Computed values

crystal  space group  theory  remark  result
SnTiO<sub>4</sub>  Cmmm  SevenNet-l3i5 (machine-learned potential)  -  volume of the conventional unit cell 140.1 Å³; number of atoms in the cell 12
ScSeS  P-1  HSE06  -  volume of the conventional unit cell (6 atoms) 128.5 Å³; volume per atom 21.41 Å³
HfNb2Si  Cmcm  r²SCAN  -  volume of the conventional unit cell 289.1 Å³; number of formula units Z 4
VMn<sub>3</sub>Co<sub>4</sub>  I4/mmm  r²SCAN  -  volume of the conventional unit cell 189.3 Å³; number of atoms in the cell 16
SnGe<sub>2</sub>N<sub>4</sub>  P2<sub>1</sub>/m  r²SCAN  -  volume of the conventional unit cell 191.9 Å³; number of atoms in the cell 14; volume per atom 13.71 Å³
W<sub>3</sub>PtS<sub>8</sub>  P-6m2  vdW-DF-cx  -  volume of the conventional unit cell 214.7 Å³; number of formula units Z 1; volume per atom 17.89 Å³
Sc<sub>2</sub>BiGaO  P4/mmm  LDA  -  volume of the conventional unit cell (Z = 1) 92.54 Å³; volume per atom 18.51 Å³
ScHO2  Cmc21  MACE-MPA-0+D3(BJ) (machine-learned potential)  -  volume of the conventional unit cell (16 atoms) 167.1 Å³; volume per atom 10.44 Å³
YGaN<sub>2</sub>  I4<sub>1</sub>/amd  PET-OMat-S (machine-learned potential)  -  volume of the conventional unit cell (16 atoms) 202.8 Å³; volume per atom 12.68 Å³
Ga<sub>3</sub>Al<sub>2</sub>P<sub>2</sub>Sb<sub>3</sub>  R3m  LDA  -  volume of the conventional unit cell (hexagonal axes) 737.5 Å³; number of formula units Z 3; volume per atom 24.58 Å³
ZB GaAs  -  r2SCAN-L  -  volume of the conventional unit cell 184.6 Å³; number of formula units Z 4
MgAlGaO<sub>4</sub>  Imma  r²SCAN  -  volume of the conventional unit cell (28 atoms) 277.5 Å³
CaPd<sub>2</sub>As<sub>2</sub>  I4/mmm  r²SCAN  -  volume of the conventional unit cell (Z = 2) 189.3 Å³
AlInGa6N8  Cm  r²SCAN  -  volume of the conventional unit cell 376.9 Å³; number of formula units Z 2
BeHg4Se3TeS  C2  r²SCAN  -  volume of the conventional unit cell (Z = 4) 1085 Å³
ordered In<sub>0.5</sub>Ga<sub>0.5</sub>As  Cmmm  PET-OMAD-S (machine-learned potential)  -  volume of the conventional unit cell 430.2 Å³; number of atoms in the cell 16
MnMo  Pm-3m  LDA  -  volume of the conventional unit cell (Z = 1) 25.21 Å³
Ag<sub>2</sub>CuPtO<sub>4</sub>  P2/m  r2SCAN+U  -  volume of the conventional unit cell (Z = 1) 105.0 Å³
zinc blende CuBr  -  GFN1-xTB (tight binding)  -  volume of the conventional unit cell 196.0 Å³; number of atoms in the cell 8; volume per atom 24.50 Å³
Ag<sub>2</sub>Cu<sub>2</sub>Al<sub>3</sub>  I4mm  SevenNet-l3i5 (machine-learned potential)  doubtful: it relaxed to a cell whose proportions differ from the given one's by over 8%  volume of the conventional unit cell 213.2 Å³; number of atoms in the cell 14; volume per atom 15.23 Å³
Cu<sub>4</sub>Mg<sub>8</sub>Al<sub>3</sub>SiSe<sub>16</sub>  P-42m  r2SCANh  -  volume of the conventional unit cell (Z = 2) 1537 Å³
LiSrP  P-6m2  r²SCAN  -  volume of the conventional unit cell (3 atoms) 67.53 Å³
CoCuSn<sub>2</sub>  I-4m2  HSE06  doubtful  volume of the conventional unit cell (8 atoms) 146.6 Å³
Y<sub>2</sub>Fe<sub>5</sub>B<sub>4</sub>  Fmmm  r²SCAN  -  volume of the conventional unit cell (44 atoms) 523.6 Å³